Computed values

PBE gives MnCoO2 (I41/amd, No. 141) (remark: another spin order may be lower) a magnetic moment of 6.81 μB per formula unit.
r2SCAN+rVV10 gives RbKCeTeO6 (R3, No. 146) a magnetic moment of 0.00 μB per formula unit.
r2SCAN+U predicts that CsPuO4 (P21/c, No. 14) has a magnetic moment of 0.00 μB per formula unit.
r2SCAN gives Sr3Sc2Ir2O12 (P42/n) a magnetic moment of 0.00 μB per formula unit.
HSE06 gives CdInGaSnO6 (R3) a magnetic moment of 0.00 μB per formula unit.
PBE predicts that ScMn3Ga7 (C2, No. 5) (remark: another spin order may be lower) has a magnetic moment of 4.8 μB per formula unit.
r2SCAN+rVV10 predicts that FrCuCl4 (C2/c, No. 15) has a magnetic moment of 0.00 μB per formula unit.
HISS predicts that FePt2Co (Pmmm, No. 47) (remark: doubtful: the cell isn't fully relaxed; another spin order may be lower) has a magnetic moment of 6.54 μB per formula unit.
revPBE predicts that Ni2Ag3 (C2/m) has a magnetic moment of 0.44 μB per formula unit.
PBEsol+SOC predicts that Fe2PtPdNi4 (P4/mmm) (remark: another spin order may be lower) has a magnetic moment of 9.30 μB per formula unit.
PBEsol gives CrMo2Ru6Si3 (Immm) (remark: another spin order may be lower) a magnetic moment of 2.44 μB per formula unit.
r2SCAN gives CoNiPt (P21/m, No. 11) a magnetic moment of 3.11 μB per formula unit.
SCAN gives PdCo2IrGe2 (P-6m2, No. 187) (remark: another spin order may be lower) a magnetic moment of 3.04 μB per formula unit.
r2SCAN gives HfTi3N (Pmn21, No. 31) a magnetic moment of 0.00 μB per formula unit.
r2SCAN+rVV10 predicts that Ba2AgNpSe5 (Cmc21) has a magnetic moment of 0.00 μB per formula unit.
optB86b-vdW gives Sr2PdGa (R3m, No. 160) a magnetic moment of 0.00 μB per formula unit.
r2SCAN predicts that Ca4HfAs4 (P-1, No. 2) has a magnetic moment of 0.00 μB per formula unit.
r2SCAN-L gives rhombohedral TiF3 (R-3c) (remark: in its own antiferromagnetic order) a magnetic moment of 0.00 μB per formula unit.
WC gives Co5Al4 (I4/mmm, No. 139) a magnetic moment of 3.74 μB per formula unit.
r2SCAN+D4 gives ZnMo6S14Cl10 (R3m) a magnetic moment of 0.00 μB per formula unit.
r2SCAN+U gives YCrO4 (I41/amd) a magnetic moment of 1.00 μB per formula unit.
PBEsol gives Mn3Al (Pm-3n, No. 223) (remark: other calculations of this phase find no net moment) a magnetic moment of 0.50 μB per formula unit.
r2SCAN gives ZrGe2 (zirconium digermanide) (Cmcm, No. 63) a magnetic moment of 0.00 μB per formula unit.
r2SCAN gives Ca3Fe2O7 (Cmc21, No. 36) (remark: the magnetic order is undecided) a magnetic moment of 0.00 μB per formula unit.